We ran DFT (r2SCAN) on La2Rh2Ga (Immm) and found that its N(EF) is 0.68 per eV per atom.

We ran DFT (r2SCAN) on Ga9Ir2 (No. 14) and found that its N(EF) is 0.20 per eV per atom.

When RhCaB (No. 129) is calculated with r2SCAN+rVV10, the N(EF) is 0.17 per eV per atom.

We ran DFT (r2SCAN) on Al3Zn7 (No. 12) and found that its N(EF) is 0.28 per eV per atom.